Computed values

Ag₃NiSc₄ (#123) was studied in r2SCAN, where its magnetic moment equals 0.00 μB per formula unit.
Within PBEsol, AuRa (#63) is found to have a net moment of 0.00 μB/formula unit.
Within r2SCAN, GaFe₅ (#12) is found to have a total spin moment per formula unit of 12.55 μB.
Within r2SCAN, Zr₇Na₂N₁₀ (#12) is found to have a total spin moment per formula unit of 0.00 μB.